DFT results

Calculations on V3SiC (Cmcm) with r²SCAN yield a ρ_el-ph (T = 300 K, lowest-resistivity direction) of 28.10 μΩ cm. Calculations on germanium telluride (11-20) (R3m) deposited on Si2CN4(100) (Aea2) with r²SCAN+rVV10 yield a work per unit area to separate the interface into two free surfaces of 0.64 J/m², a minimum distance across the interface d_min of 1.92 Å and an interface dipole potential of -0.85 eV. With r²SCAN with HSE06 band edges, we obtain for a C dopant on a N site in Li4Ca2MgSi2N6 (C2/m) (site 4i at 0.38 0 0.69) an ε(1+/0) − E_v of 0.47 eV, an E_c − ε(1+/0) of 4.11 eV, an ε(0/1-) − E_v of 1.62 eV and an E_c − ε(0/1-) of 2.97 eV. With r²SCAN, we obtain for LuPd2Au2 (C2/m) an average bond length from Pd to its 12 closest atoms of 2.913 Å and an average bond length from Au to its 12 closest atoms of 2.919 Å. Calculations on HfCuGe (Pnma) with r²SCAN yield a density of states at the Fermi level with spin-orbit coupling of 0.40 per eV per atom. With CHGNet 0.3.0 (machine-learned potential), we obtain for Ba6InGaO10 (I-42m) (+3% biaxial strain in the (001) plane, other dimensions held) a lowest ω_opt(Γ) (< 0 if imaginary) of -92.29 1/cm. Calculations on a NiGeF6(0001) slab (R-3) with r²SCAN yield a specific surface energy of 0.67 J/m². Calculations on ScMn2Al4 (I4/mmm) with r²SCAN yield an imaginary part of the interband dielectric function at 3 eV of 14 and an imaginary part of the interband dielectric function at 5 eV of 12. With r²SCAN, we obtain for NiAu2Zn (P4mm) a g(E_F) of 0.42 per eV per atom. Calculations on La2YCoSn (P4/mmm) with r²SCAN (remark: metallic, and in good metals electrons carry most of the heat) yield a K/G of 1.59, a speed of sound (longitudinal) of 4.08 km s⁻¹, a shear wave velocity of 2.39 km s⁻¹, a mean sound velocity v_m of 2.65 km s⁻¹, a Debye temperature of 259 K and a minimum lattice thermal conductivity of 0.53 W/mK. Calculations on Fe2PaWO8 (I-4m2) with r²SCAN+U yield a computed minimum direct band gap of 1.04 eV and a computed SOC-corrected band gap of 0.94 eV. With r²SCAN, we obtain for Nd3Pd5Sn5 (C2/m) a Nd 5d contribution to N(E_F) in states per eV per Nd atom of 0.55, a Pd 4d contribution to N(E_F) in states per eV per Pd atom of 0.24, a Sn 5s contribution to N(E_F) in states per eV per Sn atom of 0.037 and a Sn 5p contribution to N(E_F) in states per eV per Sn atom of 0.36. Calculations on zircon-type ScPO4 (I4_1/amd) (+0.8% uniaxial strain along [100]) with HSE06 yield a computed lowest direct bandgap of 6.952 eV. Calculations on a Ba4Si3Br2(10-1) slab (P2_1/c) (outermost layer Ba, subsurface Ba and Br, from the bulk band edges) with r²SCAN+rVV10 yield a surface electron affinity (EA) of 1.48 eV. With r²SCAN+U, we obtain for MnSn2NbO8 (Cmmm) a normalized volume derivative of the magnetic moment, (V/M)(dM/dV) of 0.22 and an incompressibility K of 211 GPa. Calculations on Fe3Ni (Cmmm) with r²SCAN yield a V/N of 11.5 Å3/atom.